Y3Cu3Sb4 (I-43d)
functional: HSE06 with spin–orbit coupling
intrinsic carrier concentration at 300 K: 9.6e+14 per cm³
intrinsic carrier concentration at 600 K: 4.1e+17 per cm³
intrinsic carrier concentration at 900 K: 4.1e+18 per cm³

Sc<sub>2</sub>Rh<sub>5</sub>AlB<sub>2</sub> (P4/mbm)
functional: r2SCAN with spin–orbit coupling
remark: The undoped crystal's own electrons and holes change the coefficient by 10 μV/K or more up to 10²¹ per cm³ at 300 K, up to 10²¹ at 600 K and up to 10²¹ at 900 K, and the second set's often at heavier doping and lower temperature too. Those values hang on the overlap, and on giving electrons and holes the same relaxation time. r2SCAN can close a real gap. HSE06 gives these bands no gap
intrinsic carrier concentration at 300 K: 1.3e+21 per cm³
intrinsic carrier concentration at 600 K: 1.4e+21 per cm³
intrinsic carrier concentration at 900 K: 1.5e+21 per cm³

Cd2TeS (I-42d)
functional: HSE06 with spin–orbit coupling
intrinsic carrier concentration at 900 K: 1.7e+15 per cm³

AgAuAl<sub>2</sub>O<sub>4</sub> (P-6m2)
functional: r2SCAN with spin–orbit coupling
remark: The undoped crystal's own electrons and holes change the coefficient by 10 μV/K or more up to 10¹⁸ per cm³ at 600 K and up to 10¹⁹ at 900 K, and the second set's often at heavier doping and lower temperature too. Those values hang on the gap, and on giving electrons and holes the same relaxation time. r2SCAN usually makes a gap too narrow. HSE06 gives these bands a gap of 1.36 eV
intrinsic carrier concentration at 600 K: 2.9e+17 per cm³
intrinsic carrier concentration at 900 K: 4.5e+18 per cm³